First-principles data

Calculations on Ag2TeS (Cmc21) with r²SCAN+rVV10 yield a modulus of rigidity of 8.8 GPa, a Young's modulus E of 24.9 GPa, a Poisson's ratio σ of 0.42, a calculated density of 6.43 g cm⁻³, a bulk modulus −V(∂P/∂V) of 47.1 GPa and a universal elastic anisotropy (AU) of 7.5.
With DFT-r2SCAN, we obtain for Y2MgCu16 (R3m, No. 160) an Y 4d PDOS at EF (states/eV/Y atom) of 1.08 and a Cu 3d PDOS at EF (states/eV/Cu atom) of 0.12.
Calculations on Ti4AuSnC2 (P-6m2, No. 187) (same cell size and shape as V4AuSnC2) with DFT-PBEsol yield a bulk resistivity at room temperature of 32.5 μΩ-cm.
Calculations on Y4AgIn (P4/mmm, No. 123) with PET-OMat-S (machine-learned potential) yield a ΔEf of -0.28 eV/atom.
With r²SCAN+SOC, we obtain for holes in GaH2P3O10·2H2O (P2/c) (remark: The holes are so heavy that they may hop rather than move in bands, which the calculation assumes) a Seebeck coefficient α for a doping density of 1e+18/cm³ at 900 K of 799 μV/K, a Seebeck coefficient α for a doping density of 1e+19/cm³ at 900 K of 601 μV/K, a Seebeck coefficient α for a doping density of 1e+20/cm³ at 900 K of 403 μV/K and a Seebeck coefficient α for a doping density of 1e+21/cm³ at 900 K of 205 μV/K.
With PBEsol+DMFT, we obtain for a neutral Fe-site vacancy (V_Fe) in ZrFe (Pm-3m, No. 221) (32 atoms/cell) a largest screened d-shell local moment in the paramagnetic phase of 0.370 μB and a maximum instantaneous local moment of a d shell of 1.723 μB.
Calculations on electron transport in Pt3Bi2Se2 (I2_13, No. 199) with r²SCAN+SOC (remark: The undoped crystal's own electrons and holes change the coefficient by 10 μV/K or more up to 10²¹ per cm³ at 300 K, up to 10²¹ at 600 K and up to 10²¹ at 900 K, and the second set's often at heavier doping and lower temperature too. Those values hang on the overlap, and on giving electrons and holes the same relaxation time. r2SCAN can close a real gap. HSE06 gives these bands no gap) yield a max. power factor/τ (T = 300 K) of 0.68 ×10¹⁰ W/(m K² s), a max. power factor/τ (T = 600 K) of 1.7 ×10¹⁰ W/(m K² s) and a max. power factor/τ (T = 900 K) of 2.3 ×10¹⁰ W/(m K² s).
With DFT-r2SCAN, we obtain for a (10-1)-oriented surface of La2Si2P5H (P2_1, No. 4) a specific surface energy of 0.67 J/m^2.
Calculations on Ag5GeVO7 (P2_1, No. 4) with DFT-r2SCAN yield a calculated density of 6.30 g cm⁻³.
With r²SCAN+rVV10, we obtain for a neutral In vacancy in LaInO (P4/nmm) (In-rich) a formation energy of 0.93 eV.
Calculations on Ge2N2O (Cmc2_1, No. 36) (uniaxial [010] strain of +2%, laterally clamped) with DFT-r2SCAN yield a lowest ω_opt(Γ) (< 0 if imaginary) of 143.8 1/cm, an average electronic part of the relative permittivity of 3.830 and a n∞ (orientational average) of 1.957. Experimentally, Ge2N2O (phase not stated) has a refractive index of 1.8 (film, GeO2 layer nitrided by long ammonia anneal).
With DFT-r2SCAN, we obtain for GdTiGe (I4/mmm) a wavelength of the dip in R(λ) of 430 nm and a R_min at the reflectivity dip of 39 %.